rhombohedral ZrSnSe3 (R-3, #148) by r²SCAN+rVV10 -> average volume per atom 27 Å3/atom
Pm-3m PrCd(100)/F-43m CdS(100) interface by r²SCAN+rVV10 with HSE06 band edges (remark: this method failed a lab check: a barrier's change between two metals on one substrate; 4f levels left out) -> electron injection barrier 0.00178 eV, hole injection barrier 2.11 eV
hexagonal aluminum diboride (P6/mmm, #191), (0001) surface by DFT-r2SCAN -> surface energy σ 1.0 J m-2
monoclinic Li2HgSnSeTe3 (Cm, #8) by DFT-r2SCAN (remark: without LO-TO splitting) -> highest phonon wavenumber at q = 0 (without LO–TO splitting) 350 1/cm
monoclinic Cs3LaSm2S6 (C2/m, #12) by r²SCAN+rVV10 -> DOS effective mass md* of the conduction band 1.2 m_e, conduction-band effective DOS at 300 K 3.4e+19 cm^-3, CB1–CB2 separation 0.47 eV, mh* 1.2 m_e, effective hole mass for density of states calculations 2.3 m_e, effective density of states for holes at T = 300 K 8.7e+19 cm^-3
tetragonal GaTiTaO6 (P42nm, #102) by DFT-r2SCAN -> energy above hull (E_hull) 24 meV per atom, cohesion energy 6.49 eV atom⁻¹, ρ 6.81 g/cm³, formation energy with SOC -2.875 eV atom⁻¹
orthorhombic ZrTiTa2Co2 (Cmme, #67), 2 + 2 superlattice by DFT-r2SCAN -> enthalpy of formation -0.2 eV atom⁻¹
A15 V3Ge (Pm-3n, #223), +2.4% uniaxial strain along [110] by SevenNet-0 (machine-learned potential) -> strain-induced change in total energy 3.268 meV per atom, axial stress under uniaxial loading (tensile positive) 3.263 GPa
orthorhombic Co4NiAg (Amm2, #38) by rMS-RPBEl -> density of states within about 0.4 eV of the Fermi energy 0.718 states/eV per atom, degree of spin polarisation around EF -59.81 %, maximum site-projected spin moment 1.873 Bohr magnetons
orthorhombic Sr3Cu2Sn7 (Cmmm, #65) by DFT-r2SCAN -> unscreened Drude ħω_p 3.77 eV, smallest principal Drude plasma energy ħω_p 2.56 eV, lowest plasmon frequency 12.19 eV, plasmonic quality factor −ε1/ε2 at 633 nm 0.43, absorptance averaged over the solar spectrum in the opaque limit 34 %, VLT (10 nm film) 27 %
1T-platinum diselenide, electron carriers by r²SCAN + SOC (remark: The undoped crystal's own electrons and holes change the coefficient by 10 μV/K or more up to 10²⁰ per cm³ at 300 K, up to 10²⁰ at 600 K and up to 10²¹ at 900 K, and the second set's often at heavier doping and lower temperature too. Those values hang on the overlap, and on giving electrons and holes the same relaxation time. r2SCAN can close a real gap. HSE06 gives these bands no gap) -> S (900 K, doping 1e+18 cm⁻³) -81 μV/K, S (900 K, doping 1e+19 cm⁻³) -83 μV/K, S (900 K, doping 1e+20 cm⁻³) -105 μV/K, S (900 K, doping 1e+21 cm⁻³) -146 μV/K
Pm-3m K3OI(110) on R-3m CaCN2(01-12) by r²SCAN+rVV10 with HSE06 band edges -> valence band offset Ev(K3OI) − Ev(CaCN2) 2.72 eV, conduction band offset Ec(K3OI) − Ec(CaCN2) 0.22 eV